| crystal | space group | method | result |
|---|---|---|---|
| B2 ZrRu | Pm-3m | r2SCAN | volume of the unit cell 34.64 Å³; number of formula units Z 1 |
| BLu3Sn | Pm-3m | r2SCAN | volume of the unit cell 114.5 Å³; number of formula units Z 1 |
| Ti2Co5Cu | I4/mmm | MACE-MPA-0 (machine-learned potential) | volume of the unit cell (16 atoms) 188.7 Å³ |
| C2FeN2Pt | R-3m | r2SCAN | volume of the unit cell (hexagonal axes) 207.2 Å³; number of formula units Z 3 |